DFT results

r²SCAN gives Sb_Pb in Sr2PbSnO6 (No. 14) (1 of 4 replaced) a lattice constant a of 5.802 Å, a length of lattice vector b of 5.855 Å, a lattice parameter c of 10.05 Å, a ⟨d⟩ from the doped site to its 6 NNs of 2.018 Å and an atomic volume change ΔΩ/Ω_0 of -0.279 %.
r²SCAN gives Ta2TiB6 (No. 191) a mean density of states in a window of roughly ±0.2 eV centred on E_F of 0.241 states/eV per atom.
r²SCAN predicts that the germanium(111)/erbium antimonide interface has an interfacial energy of 0.64 J/m².
r2SCAN+rVV10 with HSE06 band edges predicts that Mo0.25W0.75S2 on MoTe2 (remark: this method failed a lab check: barrier for holes) has a hole barrier from MoTe2 into Mo0.25W0.75S2 of 0.835 eV.
r²SCAN predicts that Cd2SnGeP4 (No. 82) has a density of 4.68 g/cc, an energy relative to the most stable decomposition products of 4 meV per atom and a crystal binding energy relative to isolated atoms of 3.02 eV per atom.
r²SCAN gives Ag2MgSnS4 (No. 111) (at a temperature of 300 K) a lattice thermal conductivity κ_L in the a direction of 1.3 W/(m·K), a b-axis lattice thermal conductivity of 1.3 W/(m·K) and a c-axis lattice thermal conductivity of 0.83 W/(m·K).
r²SCAN predicts that Si8B12P (No. 12) (NM calculation) has an E_form of -0.02 eV per atom.
r2SCAN+rVV10 predicts that C15 ScNi2(111) on top of tetragonal silver aluminum selenide (110) has a minimum interfacial distance of 2.24 Å and a dipole potential step across the interface of -0.623 eV.
HSE gives CaAg2S2 (11-20) (No. 164) (10.3-Å-thick slab) a calculated smallest valence-to-conduction band gap at the same k-point of 1.940 eV.
r²SCAN predicts that Sc5ZnGa4 (No. 123) has an imaginary part of the interband dielectric function at 3 eV of 16 and an imaginary part of the interband dielectric function at 5 eV of 8.5.
r²SCAN gives Pr2US5 (Pnma) (remark: 4f levels left out) an energy above the hull (EAH) of 0.0 meV per atom, a density of 6.07 g/cc and a net magnetic moment excluding 4f moments of 2 μB per formula unit.
r²SCAN gives Sc3MgAl2 (No. 123) a plasma frequency ω_p of 3.16 eV, a r.m.s. Fermi speed of 3.58 ×10⁵ m/s, a figure of merit ρ_0λ of 19.3 ×10⁻¹⁶ Ω m², an ω_p,min of 2.84 eV, an ω_p,max of 3.30 eV and a ρ × λ (best axis) of 16.6 ×10⁻¹⁶ Ω m².
r²SCAN predicts that a-Si0.62Ca0.38O0.76N0.57 (remark: a learned potential made the glass) has a total dielectric constant (electronic + ionic) of 9.553.
r2SCAN+rVV10 predicts that hexagonal zirconium(10-10) on top of orthorhombic zinc orthostannate (101) [spinel (111)] has a minimum interfacial distance of 2.14 Å and a dipole potential step across the interface of -0.19 eV.
HSE gives NiIn2PuO8 (No. 12) a largest magnitude of the magnetisation integrated over one Pu-centred atomic sphere of 1.17 μ_B and a largest magnitude of the magnetisation integrated over one Ni-centred atomic sphere of 0.97 μ_B.
r²SCAN predicts that AgF2 (No. 14) (biaxial ε_∥ = +0.5%, (001) plane) has a mean density of states in a window of roughly ±0.2 eV centred on E_F of 0.439 states/eV per atom, a strain energy per atom of 0.057 meV per atom and an average of the two in-plane principal stresses (tension taken as positive) of 0.095 GPa.